{"formula": "tetragonal lithium calcium molybdenum fluoride Li2CaMoF8", "sg": "I-4, no. 82", "xc": "r2SCAN+U", "electrons per atom (filled shells, Mo 4d)": 3.4, "band centre from the valence band top (filled shells, Mo 4d) [eV]": -3.95, "electrons per atom (filled shells, F 2p)": 5.7, "band centre from the valence band top (filled shells, F 2p) [eV]": -4.01}
{"formula": "hexagonal strontium rhodium boride SrRh3B2", "sg": "P6/mmm, no. 191", "xc": "r2SCAN", "electrons per atom (filled shells, Rh 4d)": 8.3, "band centre from the Fermi level (filled shells, Rh 4d) [eV]": -3.24, "electrons per atom (filled shells, B 2p)": 2.4, "band centre from the Fermi level (filled shells, B 2p) [eV]": -4.37}
{"formula": "rhombohedral aluminum phosphide AlP3", "sg": "R-3m, no. 166", "xc": "r2SCAN", "electrons per atom (filled shells, Al 3p)": 1.8, "electrons per atom (filled shells, P 3p)": 3.5, "band centre from the Fermi level (filled shells, P 3p) [eV]": -3.92}
{"formula": "rhombohedral potassium ruthenium hydride K4RuH6", "sg": "R-3c, no. 167", "xc": "r2SCAN", "electrons per atom (filled shells, K 3p)": 6.0, "band centre from the valence band top (filled shells, K 3p) [eV]": -14.73, "electrons per atom (filled shells, Ru 4d)": 7.7, "band centre from the valence band top (filled shells, Ru 4d) [eV]": -0.90, "electrons per atom (filled shells, H 1s)": 1.4, "band centre from the valence band top (filled shells, H 1s) [eV]": -3.05}
{"formula": "Sc2Ni3PtGa2", "sg": "P3m1", "xc": "r2SCAN", "electrons per atom (filled shells, Sc 3d)": 1.8, "band centre from the Fermi level (filled shells, Sc 3d) [eV]": -2.25, "electrons per atom (filled shells, Ni 3d)": 8.9, "band centre from the Fermi level (filled shells, Ni 3d) [eV]": -1.79, "electrons per atom (filled shells, Pt 5d)": 9.0, "band centre from the Fermi level (filled shells, Pt 5d) [eV]": -3.83}
{"formula": "monoclinic V6O13 (hexavanadium tridecaoxide)", "sg": "C2/m, no. 12", "xc": "r2SCAN+U", "electrons per atom (filled shells, V 3d)": 2.9, "band centre from the Fermi level (filled shells, V 3d) [eV]": -4.42, "electrons per atom (filled shells, O 2p)": 4.8, "band centre from the Fermi level (filled shells, O 2p) [eV]": -4.35}
{"formula": "cubic Y4Ir7Ga6 intermetallic", "sg": "Im-3m, no. 229", "xc": "r2SCAN", "electrons per atom (filled shells, Y 4d)": 2.1, "band centre from the Fermi level (filled shells, Y 4d) [eV]": -3.03, "electrons per atom (filled shells, Ir 5d)": 8.0, "band centre from the Fermi level (filled shells, Ir 5d) [eV]": -2.57, "electrons per atom (filled shells, Ga 4s)": 1.2, "band centre from the Fermi level (filled shells, Ga 4s) [eV]": -6.75}
{"formula": "tetragonal NiPt5Bi intermetallic", "sg": "P4/mmm, no. 123", "xc": "r2SCAN", "electrons per atom (filled shells, Ni 3d)": 8.7, "electrons per atom (filled shells, Pt 5d)": 9.0, "electrons per atom (filled shells, Bi 6s)": 1.8}
{"formula": "tetragonal strontium palladium gold antimonide Sr2Pd4AuSb3", "sg": "P-4m2, no. 115", "xc": "r2SCAN", "electrons per atom (filled shells, Pd 4d)": 9.4, "band centre from the Fermi level (filled shells, Pd 4d) [eV]": -3.15, "electrons per atom (filled shells, Au 5d)": 9.8, "band centre from the Fermi level (filled shells, Au 5d) [eV]": -4.22, "electrons per atom (filled shells, Sb 5s)": 1.7, "band centre from the Fermi level (filled shells, Sb 5s) [eV]": -9.82}
{"formula": "Pt3Ga2Bi", "sg": "Cmcm", "xc": "r2SCAN", "electrons per atom (filled shells, Pt 5d)": 9.0, "band centre from the Fermi level (filled shells, Pt 5d) [eV]": -3.60, "electrons per atom (filled shells, Ga 4s)": 1.3, "band centre from the Fermi level (filled shells, Ga 4s) [eV]": -6.87, "electrons per atom (filled shells, Ga 4p)": 2.0, "band centre from the Fermi level (filled shells, Ga 4p) [eV]": -3.95}
{"formula": "orthorhombic YAgAl intermetallic", "sg": "Pnma, no. 62", "xc": "r2SCAN", "electrons per atom (filled shells, Y 4d)": 2.0, "band centre from the Fermi level (filled shells, Y 4d) [eV]": -2.05, "electrons per atom (filled shells, Ag 4d)": 9.7, "band centre from the Fermi level (filled shells, Ag 4d) [eV]": -5.43, "electrons per atom (filled shells, Al 3p)": 2.6, "band centre from the Fermi level (filled shells, Al 3p) [eV]": -2.09}
{"formula": "rhombohedral barium silver gold nitride Ba6AgAu2N", "sg": "R3, no. 146", "xc": "r2SCAN", "electrons per atom (filled shells, N 2p)": 4.8, "band centre from the Fermi level (filled shells, N 2p) [eV]": -1.83}